DFT results

At the PBEsol level, BaLaZn2Si2 (P-3m1, No. 164) shows a volume of the conventional unit cell (6 atoms) of 142.3 Å³. At the SevenNet-0 (machine-learned potential) level, Zn5Se4Te (I-4m2, No. 119) shows a unit cell volume (20 atoms) of 495.0 Å³. At the revPBE+D3 level, half-Heusler HfNiSn (F-43m) shows a volume of the unit cell of 220.8 Å³ and a number of atoms in the cell of 12. At the PBEsol level, Ba2TiGeO6 (Fm-3m, No. 225) shows a conventional cell volume (Z = 4) of 486.8 Å³ and a volume per atom of 12.17 Å³.